InGa5As3Sb3 (P3m1), under biaxial strain of +0.8% in the (0001) plane by PBEsol -> wavenumber of the lowest-lying optical phonon at the Brillouin zone centre (negative if imaginary) 29.93 1/cm
Rb2KInBr4 (P2/m), [001] axis strained uniaxially by +1% by PBEsol -> wavenumber of the lowest-lying optical phonon at the Brillouin zone centre (negative if imaginary) 28.68 1/cm, one-third of the trace of the high-frequency dielectric tensor 3.191, static refractive index n(0) averaged over directions 1.786
Ir5Pt (Cmmm) by PBEsol -> wavenumber of the lowest-lying optical phonon at the Brillouin zone centre (negative if imaginary) 114.9 1/cm
WSnS2Se2 (P-3m1) by vdW-DF2 -> wavenumber of the lowest-lying optical phonon at the Brillouin zone centre (negative if imaginary) 27.89 1/cm
ordered In0.25Al0.75Sb (P3m1) by rev-vdW-DF2 -> wavenumber of the lowest-lying optical phonon at the Brillouin zone centre (negative if imaginary) 35.73 1/cm
gallium antimonate (F-43m) by r²SCAN+D3(BJ) -> wavenumber of the lowest-lying optical phonon at the Brillouin zone centre (negative if imaginary) -131.1 1/cm, one-third of the trace of the high-frequency dielectric tensor 2.342, static refractive index n(0) averaged over directions 1.530, optical birefringence (extraordinary minus ordinary) 0.000
Ti3PbB (Pm-3m) by PBEsol -> wavenumber of the lowest-lying optical phonon at the Brillouin zone centre (negative if imaginary) 134.7 1/cm
Sn3S5Se (P3m1) by rVV10 (remark: doubtful: it relaxed to a cell whose proportions differ from the given one's by over 8%) -> wavenumber of the lowest-lying optical phonon at the Brillouin zone centre (negative if imaginary) -85.92 1/cm
La2NbAsO8 (I-4m2), under biaxial strain of +1% in the (100) plane by r²SCAN -> wavenumber of the lowest-lying optical phonon at the Brillouin zone centre (negative if imaginary) 91.52 1/cm, one-third of the trace of the high-frequency dielectric tensor 3.557, static refractive index n(0) averaged over directions 1.886
EuAgTeF (P4/nmm) by r²SCAN -> wavenumber of the lowest-lying optical phonon at the Brillouin zone centre (negative if imaginary) 47.66 1/cm
Ga2Al5As5Sb2 (R3m) by PBEsol -> wavenumber of the lowest-lying optical phonon at the Brillouin zone centre (negative if imaginary) 32.41 1/cm, mean phonon thermal conductivity κ_ph at a temperature of 300 K 22.70 W/(m K), phonon thermal conductivity perpendicular to the c-axis at room temperature 27.66 W/(m K), directionally averaged lattice thermal conductivity at room temperature without isotope scattering 22.89 W/(m K)
ordered Mg0.2Cd0.8S0.2Se0.8 (Imm2) by PBEsol -> wavenumber of the lowest-lying optical phonon at the Brillouin zone centre (negative if imaginary) 34.91 1/cm